| formula | space group | system | theory | remark | result |
|---|---|---|---|---|---|
| ZrGa2Al3 | #15 | - | r2SCAN meta-GGA | elastically unstable | 44 component of the elastic stiffness tensor in Voigt notation -0.6 GPa; 55 component of the elastic stiffness tensor in Voigt notation 67.5 GPa; 66 component of the elastic stiffness tensor in Voigt notation 67.1 GPa; 15 component of the elastic stiffness tensor in Voigt notation -5.2 GPa; 25 component of the elastic stiffness tensor in Voigt notation 5.5 GPa; 35 component of the elastic stiffness tensor in Voigt notation 7.9 GPa |
| HfTa2C2 | #71 | - | HSE06 hybrid DFT | - | calculated energy band gap 0.0 eV |
| BaAu2GeTe4 | #23 | holes | r²SCAN+SOC | The undoped crystal's own electrons and holes change the coefficient by 10 μV/K or more up to 10¹⁹ per cm³ at 300 K, up to 10²⁰ at 600 K and up to 10²⁰ at 900 K, and the second set's often at heavier doping and lower temperature too. Those values hang on the overlap, and on giving electrons and holes the same relaxation time. r2SCAN can close a real gap. HSE06 gives these bands a gap of 0.11 eV | Seebeck coefficient at room temperature and a carrier concentration of 1e+18 cm⁻³ 7 uV/K; Seebeck coefficient at room temperature and a carrier concentration of 1e+19 cm⁻³ 26 uV/K; Seebeck coefficient at room temperature and a carrier concentration of 1e+20 cm⁻³ 72 uV/K; Seebeck coefficient at room temperature and a carrier concentration of 1e+21 cm⁻³ 15 uV/K |
| Y4Fe3B6 | #12 | (1 1 0) face, top layer a half-occupied layer of Y, then 2 B and Y | r2SCAN meta-GGA | - | WF 2.9 eV |